Simulation summary

In4TeSe2 in Pnnm, temperature: 600, bands: hse06, carriers: electrons, doping: 19 by AMSET without the carriers' screening of phonons (r2SCAN's bands fitted to HSE06's, with spin-orbit coupling) → S (AMSET, n_e = 10¹⁹ cm⁻³, T = 600 K) -184 uV/K, n-type PF_max at 600 K calculated with AMSET 5.6 μW/(cm K²), AMSET-calculated best-axis power factor (PF) at 600 K, maximized over electron concentration 6.0 μW/(cm K²), thermoelectric power factor (PF) anisotropy ratio, best/worst axis, with electron doping optimised for the best axis (AMSET, T = 600 K) 1.3, maximum n-type thermoelectric figure of merit at 600 K for an assumed κ_L 0.27